Calculated properties

formula, space group, theory, μ_0M_s [T]
intermetallic Y6AgIn2, P42/mnm, r2SCAN, 0.062
LiPuH2F6, P21/c, r2SCAN, 0.50
C6H6Br2Cl2CuN4, P21/c, r²SCAN+rVV10, 0.043
MnTl2I2Br4, C2/m, r²SCAN+U+rVV10, 0.12